Simulation summary

tetragonal CrGaGeO6 in P4_2nm, No. 102; r²SCAN+U; formation energy -1.8 eV/atom
trigonal As2Bi4S3 in P-3m1, No. 164; r²SCAN+rVV10; formation energy -0.2 eV/atom
(Fe0.75In0.25)2O3 in R-3c, No. 167, random-alloy phase; r²SCAN+U; formation energy -1.7 eV/atom
triclinic GeHfSe8Sn2 in P-1, No. 2; r²SCAN+D3(BJ); formation energy -0.6 eV/atom
rhombohedral Cu3NaSe2 in R-3m, No. 166; r2SCAN; formation energy -0.4 eV/atom
hexagonal B6Hf2Ti in P6/mmm, No. 191; PBEsol; formation energy -1.1 eV/atom
orthorhombic C2Dy2Re in Pnma, No. 62; r2SCAN; formation energy -0.6 eV/atom
tetragonal AsSeY in P4/nmm, No. 129; r2SCAN; formation energy -1.6 eV/atom
tetragonal Fe2PdRh5 in I4/mmm, No. 139; r2SCAN; formation energy -0.1 eV/atom
orthorhombic NaO6RbTa2 in Amm2, No. 38; SevenNet-0 (machine-learned potential); formation energy -2.6 eV/atom
hexagonal Al3Cu2NiY3 in P-62m, No. 189; PET-OMat-S (machine-learned potential); formation energy -0.5 eV/atom
rhombohedral AsLaO3 in R3m, No. 160; PBEsol; formation energy -2.4 eV/atom
monoclinic BeF4InTl in P2_1/m, No. 11; r2SCAN; formation energy -2.6 eV/atom
rhombohedral Al3BiIn2Sb4 in R3m, No. 160; HSE06+D3; formation energy -0.1 eV/atom
orthorhombic Cl4Li2Mg in Cmmm, No. 65; PBEsol; formation energy -1.9 eV/atom
monoclinic PtRh6 in C2/m, No. 12; MS1; formation energy 0.0 eV/atom